Calculated properties

Crystal & Space group & System & Functional & Remark & Defect formation energy with E$_F$ halfway between the VBM and CBM [eV] \\
\hline
scandium dioxide & C2/m, No. 12 & substitutional carbon impurity at the oxygen site (CO), Wyckoff 4i, x = 0.4, y = 0, z = 0.55, at equilibrium with the decomposition phases & r2SCAN with HSE06 band edges & - & 7.15 \\
lanthanum oxyselenide & P$\bar{3}$m1, No. 164 & lanthanum vacancy defect (VLa), at the defect's most favorable μ limit & r2SCAN with HSE06 band edges & - & 1.45 \\
Y(SeO$_3$)F & P2$_1$/m, No. 11 & substitutional nitrogen impurity at the oxygen site (NO), Wyckoff position 2e (0.08, 0.25, 0.48), at the chemical potential limit most favorable to the defect & r2SCAN with HSE06 band edges & - & 3.81 \\
petedunnite (CaZnSi2O6) & C2/c & F on O's site, site 8f at 0.14 0.25 0.68, in the growth that favours it most & r2SCAN with HSE06 band edges & - & 0.65 \\
wurtzite-stannite Cu$_2$CdSiSe$_4$ & - & substitutional lithium impurity at the cadmium site (LiCd), at the defect's most favorable μ limit & r2SCAN with HSE06 band edges & - & 0.00 \\
Al$_2$TeSe$_2$ & I4$_1$md, No. 109 & substitutional nitrogen impurity at the selenium site (NSe), at the defect's most favorable μ limit & r2SCAN+rVV10 with HSE06 band edges & further charges may be stable & 1.33 \\
spinel magnesium scandium sulfide & - & sulfur vacancy defect (VS), at the defect's most favorable μ limit & r2SCAN with HSE06 band edges & further charges may be stable & 0.51 \\
BeCdSn$_2$As$_4$ & I$\bar{4}$, No. 82 & tin-on-cadmium antisite defect (SnCd), at the defect's most favorable μ limit & r2SCAN+rVV10 with HSE06 band edges & further charges may be stable & 0.50 \\
boron thiophosphate & I222, No. 23 & substitutional silicon impurity at the boron site (SiB), at the defect's most favorable μ limit & r2SCAN+rVV10 with HSE06 band edges & - & 1.13 \\
Mg$_2$ZnS$_3$ & Cc, No. 9 & substitutional lithium impurity at the zinc site (LiZn), at the defect's most favorable μ limit & r2SCAN with HSE06 band edges & further charges may be stable & 0.12 \\
LiCa7Ge3H3 & Pnma & Ca on Li's site, in the growth that favours it most & r2SCAN with HSE06 band edges & - & 0.43 \\
ScInS$_2$ & R$\bar{3}$m, No. 166 & scandium self-interstitial (Sc$_{i}$), at the defect's most favorable μ limit & r2SCAN with HSE06 band edges & further charges may be stable & 2.33 \\